Computed values

| formula | symmetry | method | result |
|---|---|---|---|
| cubic PtK2Br6 | Fm-3m | SevenNet-0+D3(BJ) (machine-learned potential) | conventional cell volume (Z = 4) 1051 Å³ |
| Br | Cmcm | r²SCAN+D3 | cell volume V 255.3 Å³; number of atoms in the cell 8 |
| GaHf2N | R-3m | GGA-PBEsol | unit-cell volume (hexagonal axes, 12 atoms) 180.8 Å³ |
| AlB12C6N10 | Amm2 | r²SCAN | cell volume (Z = 4) 1158 Å³ |
| AgTl2CsTe2 | Pmc21 | r²SCAN+rVV10 | unit-cell volume 433.2 Å³; number of formula units Z 2; volume per atom 36.10 Å³ |
| β-HgS | F-43m | SCAN | unit cell volume 206.6 Å³; number of atoms in the cell 8; volume per atom 25.82 Å³ |
| Te2MoO9 | P4/mmm | PET-MAD-S 1.6 (machine-learned potential) | unit-cell volume 163.5 Å³; number of atoms in the cell 12 |
| TiZrO4 | C2/m | GGA-PBEsol | cell volume V 318.2 Å³; number of atoms in the cell 24 |
| Ti3Mn2N5 | C2/m | r²SCAN | volume of the conventional unit cell 198.0 Å³; number of formula units Z 2; volume per atom 9.900 Å³ |
| SnY2I2 | R-3m | r²SCAN+rVV10 | volume of the unit cell (hexagonal axes) 525.1 Å³; number of atoms in the cell 15; volume per atom 35.01 Å³ |
| Ga2Ti3 | P4/mbm | DFT-LDA | cell volume V 154.3 Å³; number of atoms in the cell 10 |
| Heusler InAu2Sc | - | r²SCAN | cell volume (16 atoms) 305.9 Å³ |